At the r²SCAN+rVV10 level, Fm-3m Al(100) grown on F-43m ScPtSb(100) shows a shortest distance across of 2.51 Å and an interface dipole of 0.338 eV.
According to r²SCAN+rVV10, Im-3m Ta(110) grown on C2/c Bi2Se3O10(11-1) has a shortest distance across of 2.01 Å and an interface dipole of 0.0146 eV.
According to r²SCAN+rVV10, I4/mmm VNi3(001) grown on I41/amd In2S3(001) has a shortest distance across of 2.20 Å and an interface dipole of -0.314 eV.
According to r²SCAN+rVV10, Im-3m Ta(110) grown on R3m InSe(0001), fit 2 has a shortest distance across of 2.52 Å and an interface dipole of -0.257 eV.